Sc4CoCu2Al (R-3m)
functional: r²SCAN
normalized volume derivative of the magnetic moment, (V/M)(dM/dV): 2.83
modulus of hydrostatic compression: 88.4 GPa

CoGeMn (Ima2, No. 46)
functional: r²SCAN
density of states at the Fermi energy: 0.29 per eV per atom

Al2CNOSc (P3m1, No. 156)
functional: r2SCAN with independent particles and HSE06's gap, where absorption reaches 1 per μm
remark: by direct transitions alone, 0.71 eV above the indirect gap
photon energy at which the absorption coefficient reaches 1 μm⁻¹: 4.02 eV

AuGdNi4 (F-43m, No. 216)
functional: r²SCAN
cell volume per atom: 14.0 Å³/atom

O11Se2Ta2 (R-3m, No. 166)
functional: r2SCAN+rVV10
modulus of elasticity in shear: 44.9 GPa
Young's modulus E: 110 GPa
Poisson's ratio: 0.22
density: 5.43 g/cm3
modulus of hydrostatic compression: 51.1 GPa
AU: 1.9

In3AlP4 (P-43m), Al vacancy, in the growth that favours it most
functional: r2SCAN with HSE06 band edges
remark: further charges may be stable
E_form at the VBM (q = -3): 6.65 eV

MnNa2Te2 (Ibam, No. 72)
functional: r2SCAN+rVV10
average on-site force constant of Na: 24 N/m
average on-site force constant of Mn: 99 N/m
average on-site force constant of Te: 77 N/m

InPd6V (100) (P4/mmm, No. 123), outermost layer 4 Pd, subsurface VPd2In and, on the other side, outermost layer VPd2In, subsurface 4 Pd
functional: r²SCAN
average surface energy: 1.74 J m-2
directionally averaged mean tensile surface stress f: 1.8 N/m

C2CaK2O6 (R-3m, No. 166)
functional: B3LYP
calculated smallest direct gap: 6.37 eV

ordered CsCo2Se1.5S0.5 (Amm2, No. 38)
functional: r²SCAN
remark: doubtful
min. optical phonon freq. at Γ (imag. as negative): -445.3 cm⁻¹

N6Ta5 (P6_3/mcm, No. 193)
functional: GGA-PBEsol
density: 13.73 g/cm3
N(EF): 0.36 per eV per atom

Al2MnNi2Pt2Ti (P-4m2, No. 115)
functional: r2SCAN + SOC
Ni orbital moment for magnetization along the c axis: 0.023 Bohr magnetons